Simulation summary

trigonal ordered Zr0.75Ti0.25As (P3m1) | r²SCAN | shear modulus: 72.3 GPa | Young's modulus: 182 GPa | Poisson ratio: 0.26 | density: 6.55 g/cm³ | hydrostatic bulk modulus: 125 GPa | universal anisotropy index: 0.77
La3CuAg2 (P4/mmm) | r²SCAN | shear modulus: 18.8 GPa | Young's modulus: 50.5 GPa | Poisson ratio: 0.35 | density: 7.25 g/cm³ | hydrostatic bulk modulus: 54.4 GPa | universal anisotropy index: 0.21
Sr2Nb2O7 (C2/m) | r²SCAN | shear modulus: 21.9 GPa | Young's modulus: 60.2 GPa | Poisson ratio: 0.38 | density: 4.00 g/cm³ | hydrostatic bulk modulus: 80.1 GPa | universal anisotropy index: 2.1 [experimental value: Sr2Nb2O7 (Cmc21): density 5.1 g/cm³ (X-ray density)]
monoclinic CoLaN3 (C2/m) | r²SCAN | shear modulus: 22 GPa | Young's modulus: 61 GPa
Li4MnTiO6 (C2) | r2SCAN+U | shear modulus: 82.4 GPa | Young's modulus: 201 GPa | Poisson ratio: 0.22 | density: 3.67 g/cm³ | hydrostatic bulk modulus: 118 GPa | universal anisotropy index: 0.97
monoclinic Ag2Si4Y3 (C2/m) | r²SCAN | shear modulus: 57.1 GPa | Young's modulus: 143 GPa | Poisson ratio: 0.25 | density: 5.44 g/cm³ | hydrostatic bulk modulus: 91.9 GPa | universal anisotropy index: 0.25
tetragonal Al2CoIr2NiV2 (P-4m2) | r²SCAN | shear modulus: 71.5 GPa | Young's modulus: 194 GPa | Poisson ratio: 0.36 | density: 10.5 g/cm³ | hydrostatic bulk modulus: 224 GPa | universal anisotropy index: 5.5
SrCaRu2O6 (Pmc21) | r²SCAN | shear modulus: 81.8 GPa | Young's modulus: 215 GPa | Poisson ratio: 0.31 | density: 6.01 g/cm³ | hydrostatic bulk modulus: 191 GPa | universal anisotropy index: 0.30
monoclinic K3Se3Si (C2/m) | r2SCAN+rVV10 | shear modulus: 13.7 GPa | Young's modulus: 34.1 GPa | Poisson ratio: 0.25 | density: 3.02 g/cm³ | hydrostatic bulk modulus: 22.2 GPa | universal anisotropy index: 0.50
tetragonal Ge2Ir2Sr (I4/mmm) | r²SCAN | shear modulus: 73 GPa | Young's modulus: 177 GPa
cubic B6Ni21U2 (Fm-3m) | r²SCAN | shear modulus: 73 GPa